Simulation summary

crystal, symmetry, case, method, remark, result, observed
tetragonal CaCu4P3(1 0 2) surface, "P4/mmm, #123", "outermost layer Cu, subsurface P", r²SCAN, -, outward shift δz of outer Cu atoms with respect to mid-slab -0.62 angstrom, -
orthorhombic Cu2CdSiSe4, "Pmn2_1, #31", -, HSE06, -, calculated electronic band gap 1.62 eV, -
BiTeSe4, P2/m, -, "Eliashberg theory (on r2SCAN's linear response, with PBEsol's spin-orbit correction)", -, "γ (r2SCAN, with SOC correction if any) 13.21 mJ/(mol K²); anisotropic Migdal–Eliashberg critical temperature Tc (r²SCAN, SOC-corrected where applicable) 2.7 K; λe-ph 0.75; superconducting transition temperature from isotropic Eliashberg theory 2.3 K; superconducting gap variation across the Fermi surface (r2SCAN, SOC-corrected where applicable) 70 %; clean-limit London penetration depth (r2SCAN, with any spin-orbit correction) 103 nm", -
orthorhombic Ta3W, "Immm, #71", single lead impurity atom, r²SCAN, -, Pb solution enthalpy 1.25 eV; solution energy of Pb at the solubility limit 1.25 eV; change in crystal volume on incorporating a single lead impurity 7.2 Å3, -
B2 RuGa, -, -, r²SCAN, -, cell length a 2.998 angstrom, a = 3.01 Å (CsCl type)
rhombohedral Na2BaCd2Sn2, "R-3m, #166", -, r²SCAN, -, average Bader volume of Na 11.1 Å3; average Bader volume of Ba 30.6 Å3; average Bader volume of Cd 32.9 Å3; average Bader volume of Sn 45.9 Å3, -
rhombohedral TiZrSnS6, "R-3, #148", "R-3 ordering, 100% unlike pairs", HSE06, doubtful: it includes the strain energy of another functional's geometry, relative energy vs. R3 ordering -0.069 meV per atom, -
MgInGaTe4, I-4, -, r2SCAN+rVV10 and r2SCAN, -, stiffness matrix element C11 43.2 GPa; stiffness matrix element C12 23.2 GPa; stiffness matrix element C13 23.8 GPa; stiffness matrix element C33 43.3 GPa; stiffness matrix element C44 22.7 GPa; stiffness matrix element C66 23.1 GPa, -
MgZnSe2, I-42d, -, PBEsol, -, volume per atom 24.2 Å³/atom, -
monoclinic SmCH, "C2/m, #12", -, r²SCAN, -, "ħω_p (intraband, unscreened) 3.25 eV; minimum unscreened plasma energy over polarizations 2.59 eV; lowest plasmon excitation energy 3.44 eV; optical transparency window width ΔE above the plasmon 0.00 eV; −Re(ε)/Im(ε) at a wavelength of 633 nm 0.31; solar absorptivity of the opaque material 48 %", -
Mo3La in contact with amorphous SiO2, -, -, r2SCAN with HSE06 band edges, a learned potential made the glass; doubtful, hole Schottky barrier 5.97 eV, -
monoclinic NbNiS2, "P2_1/c, #14", -, r2SCAN+rVV10, -, "optical dielectric constant (real part, 633 nm) 6.1; optical dielectric constant (imaginary part, 633 nm) 11", -